According to DFT (r2SCAN), Sr₃TbRhO₆ in R-3c has a S_vib at 50 K of 16 J/(mol K), a S_vib at 100 K of 67 J/(mol K), a S_vib at 200 K of 172 J/(mol K), a S_vib at 298 K of 255 J/(mol K), a S_vib at 600 K of 429 J/(mol K) and a S_vib at 1000 K of 564 J/(mol K). At the r2SCAN+rVV10 level, Ba₆N₂Te₃ in R-3c shows a S_vib at 50 K of 98 J/(mol K), a S_vib at 100 K of 224 J/(mol K), a S_vib at 200 K of 387 J/(mol K), a S_vib at 298 K of 491 J/(mol K), a S_vib at 600 K of 679 J/(mol K) and a S_vib at 1000 K of 817 J/(mol K). According to DFT (r2SCAN), Cs₂HgF₄ in I4/mmm has a S_vib at 50 K of 61.6 J/(mol K), a S_vib at 100 K of 137.9 J/(mol K), a S_vib at 200 K of 238.7 J/(mol K), a S_vib at 298 K of 303.1 J/(mol K), a S_vib at 600 K of 422.1 J/(mol K) and a S_vib at 1000 K of 510.3 J/(mol K). According to DFT (r2SCAN), yttrium carbodiimide (Y₂(CN₂)₃) in R-3c has a S_vib at 50 K of 16 J/(mol K), a S_vib at 100 K of 55 J/(mol K), a S_vib at 200 K of 135 J/(mol K), a S_vib at 298 K of 201 J/(mol K), a S_vib at 600 K of 343 J/(mol K) and a S_vib at 1000 K of 465 J/(mol K). According to DFT (r2SCAN), AuGeP in C2 has a S_vib at 50 K of 10.8 J/(mol K), a S_vib at 100 K of 31.2 J/(mol K), a S_vib at 200 K of 66.6 J/(mol K), a S_vib at 298 K of 92.1 J/(mol K), a S_vib at 600 K of 141.6 J/(mol K) and a S_vib at 1000 K of 179.1 J/(mol K). According to DFT (r2SCAN), Ga₃VO₇ in R3m has a S_vib at 50 K of 14 J/(mol K), a S_vib at 100 K of 52 J/(mol K), a S_vib at 200 K of 135 J/(mol K), a S_vib at 298 K of 207 J/(mol K), a S_vib at 600 K of 366 J/(mol K) and a S_vib at 1000 K of 497 J/(mol K). According to DFT (r2SCAN), BaSrSn in Pnma has a S_vib at 50 K of 32.7 J/(mol K), a S_vib at 100 K of 73.2 J/(mol K), a S_vib at 200 K of 121.8 J/(mol K), a S_vib at 298 K of 150.9 J/(mol K), a S_vib at 600 K of 202.8 J/(mol K) and a S_vib at 1000 K of 240.9 J/(mol K). According to DFT (r2SCAN), LiRuIn2 in Fm-3m has a S_vib at 50 K of 16.8 J/(mol K), a S_vib at 100 K of 50.4 J/(mol K), a S_vib at 200 K of 102.8 J/(mol K), a S_vib at 298 K of 138.4 J/(mol K), a S_vib at 600 K of 205.2 J/(mol K) and a S_vib at 1000 K of 255.6 J/(mol K). According to r2SCAN+rVV10, ordered MoTe₁.₅Se₀.₅ in P3m1 has a S_vib at 50 K of 10.5 J/(mol K), a S_vib at 100 K of 33.9 J/(mol K), a S_vib at 200 K of 73.5 J/(mol K), a S_vib at 298 K of 100.8 J/(mol K), a S_vib at 600 K of 151.5 J/(mol K) and a S_vib at 1000 K of 189.3 J/(mol K). According to DFT (r2SCAN), UWB4 in Cmmm has a S_vib at 50 K of 5.4 J/(mol K), a S_vib at 100 K of 24.0 J/(mol K), a S_vib at 200 K of 61.2 J/(mol K), a S_vib at 298 K of 96.0 J/(mol K), a S_vib at 600 K of 179.4 J/(mol K) and a S_vib at 1000 K of 250.2 J/(mol K). At the DFT (r2SCAN) level, sodium bis(oxalato)borate (NaBC₄O₈) in Cmcm shows a S_vib at 50 K of 22 J/(mol K), a S_vib at 100 K of 67 J/(mol K), a S_vib at 200 K of 147 J/(mol K), a S_vib at 298 K of 214 J/(mol K), a S_vib at 600 K of 377 J/(mol K) and a S_vib at 1000 K of 526 J/(mol K). At the DFT (r2SCAN) level, terbium tantalate (TbTaO₄) in P2/c shows a S_vib at 50 K of 8.4 J/(mol K), a S_vib at 100 K of 31.2 J/(mol K), a S_vib at 200 K of 79.2 J/(mol K), a S_vib at 298 K of 120.0 J/(mol K), a S_vib at 600 K of 209.4 J/(mol K) and a S_vib at 1000 K of 282.0 J/(mol K).